Computed values

Compound, Space group, Theory, Remark, Result
WPtO4, Cmmm, SevenNet-0 (machine-learned potential), doubtful: it relaxed to a cell whose proportions differ from the given one's by over 8%, volume of the unit cell (Z = 2) 141.6 Å³; volume per atom 11.80 Å³
Mg7HgSe6Te2, Amm2, PET-OMat-S (machine-learned potential), -, conventional cell volume (32 atoms) 933.7 Å³
trigonal Rh12Y2Si7, P-3, r2SCAN, -, unit-cell volume (21 atoms) 309.8 Å³
Cu, Cmcm, PBEsol, -, unit cell volume 47.67 Å³; number of atoms in the cell 4
CsCl-type ZnTi, -, PET-MAD-S 1.6 (machine-learned potential), -, cell volume (2 atoms) 30.63 Å³
rhombohedral MgB2TiO6, R-3, MACE-MPA-0 (machine-learned potential), -, "volume of the unit cell (hexagonal axes, Z = 3) 283.3 Å³"
Ce3Pb3Sn4, Cmmm, r2SCAN, -, unit cell volume 574.6 Å³; number of formula units Z 2
monoclinic GeSi5N8, Pm, MACE-MPA-0 (machine-learned potential), -, volume of the conventional unit cell 152.7 Å³; number of formula units Z 1; volume per atom 10.90 Å³
tetragonal Ca2Cs2AsP, P4mm, PBEsol+D3(BJ), -, unit cell volume 196.5 Å³; number of atoms in the cell 6
Heusler GaMnCo2, Fm-3m, PBEsol, -, volume of the conventional unit cell (Z = 4) 178.8 Å³
hexagonal Mn2Ti, P63/mmc, SCAN, -, cell volume (12 atoms) 164.5 Å³
ScMoMn4, F-43m, r2SCAN, -, unit cell volume (24 atoms) 361.4 Å³; volume per atom 15.06 Å³